At the EAM (force field) level, Zr₂AgCu [P4mm] shows a volume of the conventional unit cell of 74.57 Å³ and a number of atoms in the cell of 4. At the WC level, Ba₂ZrSnO₆ [P4/mmm] shows a cell volume V of 144.5 Å³, a number of atoms in the cell of 10 and a volume per atom of 14.45 Å³. According to r2SCAN+U, NiRuSbO₆ [P4̄2₁m] has a conventional cell volume (18 atoms) of 194.8 Å³ and a volume per atom of 10.82 Å³. At the DFT (PBEsol) level, PdSeS [P2₁/c] shows a unit cell volume of 242.9 Å³ and a number of atoms in the cell of 12. At the DFT (PBEsol) level, ordered Cd₀.₄Hg₀.₆Se₀.₄Te₀.₂S₀.₄ [Pm] shows a volume of the conventional unit cell of 567.0 Å³ and a number of atoms in the cell of 20. At the hybrid DFT (HSE06) level, MgGeAs₂ [Pna2₁] shows a cell volume V of 396.6 Å³, a number of atoms in the cell of 16 and a volume per atom of 24.79 Å³. At the DFT (r2SCAN) level, BaAsBS4 [C2/m] shows a conventional cell volume (Z = 4) of 720.1 Å³. According to DFT (PBE), wurtzite-stannite Cu₂ZnSiSe₄ has a volume of the conventional unit cell (16 atoms) of 349.1 Å³. According to DFT (PBE), In₂PN [R3m] has a volume of the unit cell (hexagonal axes, Z = 3) of 250.9 Å³. At the DFT (PBEsol) level, LiPd [P6̄m2] shows a unit-cell volume of 27.00 Å³ and a number of formula units Z of 1. At the GFN1-xTB (tight binding) level, Cu7Pb [Fm-3m] shows a unit cell volume of 497.3 Å³ and a number of atoms in the cell of 32. According to r2SCAN+rVV10, VRuCoSi₃ [R3m] has a volume of the unit cell (hexagonal axes) of 249.9 Å³ and a number of atoms in the cell of 18. According to DFT (r2SCAN), Ra₃Au₂ [R3̄] has a volume of the conventional unit cell (hexagonal axes, Z = 9) of 1877 Å³. At the DFT (r2SCAN) level, Ho₅In₃ [P4/mbm] shows a unit cell volume of 902.7 Å³, a number of atoms in the cell of 32 and a volume per atom of 28.21 Å³. At the r2SCAN+D3(BJ) level, OsN₃O₃Br [P6₃mc] shows a cell volume V of 300.0 Å³ and a number of atoms in the cell of 16. At the PET-OMAD-S (machine-learned potential) level, dolomite CaMgC₂O₆ [R3̄] shows a cell volume (hexagonal axes, Z = 3) of 318.8 Å³ and a volume per atom of 10.63 Å³. At the r2SCAN+rVV10 level, NbTe₄Br [C2/c] shows a unit cell volume (Z = 4) of 739.2 Å³. According to DFT (r2SCAN), CoPt₂ [I4/mmm] has a unit cell volume (Z = 2) of 84.12 Å³. At the r2SCAN+rVV10 level, Na2MgCl4 [Pbam] shows a volume of the unit cell of 303.9 Å³ and a number of formula units Z of 2. At the r2SCAN+U level, Ag3V2F14 [P3] shows a cell volume V of 301.7 Å³ and a number of formula units Z of 1. According to revTPSS, Cs₂In₂Br₃Cl₃ [Fmm2] has a unit-cell volume of 1452 Å³, a number of formula units Z of 4 and a volume per atom of 36.30 Å³. According to DFT (r2SCAN), Ga₂ZrO₃ [P3̄] has a volume of the unit cell (Z = 2) of 200.2 Å³. According to DFT (PBEsol), B11 TiAg has a volume of the unit cell of 66.31 Å³ and a number of formula units Z of 2. According to rVV10, C₈H₄P₂ [P2₁/c] (remark: doubtful: it relaxed to a cell whose proportions differ from the given one's by over 8%) has a unit cell volume of 389.6 Å³ and a number of atoms in the cell of 28. According to SevenNet-l3i5 (machine-learned potential), SnSiO₄ [C222₁] has a cell volume V of 419.8 Å³, a number of formula units Z of 4 and a volume per atom of 17.49 Å³. According to rVV10, C₁₁H₁₂FIN₄O₃ [P1] (remark: doubtful: the cell isn't fully relaxed) has a unit cell volume (32 atoms) of 315.2 Å³. At the PBE+D3(BJ) level, Sb₂Se₃ [Pnma] shows a unit-cell volume (20 atoms) of 526.9 Å³ and a volume per atom of 26.34 Å³. According to r2SCAN+rVV10, Co2As [I4/mmm] has a unit cell volume of 74.97 Å³ and a number of atoms in the cell of 6. According to rigid-ion Morse (force field), Ba₃Ti₂ZrO₉ [Amm2] (remark: doubtful) has a cell volume (30 atoms) of 404.0 Å³ and a volume per atom of 13.47 Å³. According to r2SCAN+rVV10, Mg4IrPdIn2 [P-6m2] has a unit cell volume (8 atoms) of 154.8 Å³. According to DFT (r2SCAN), Ir4Cu2B3 [Immm] has a unit cell volume of 208.6 Å³ and a number of atoms in the cell of 18. According to PET-MAD-S 1.6 (machine-learned potential), Au₂CuSn [P4mm] has a conventional cell volume of 71.50 Å³ and a number of formula units Z of 1.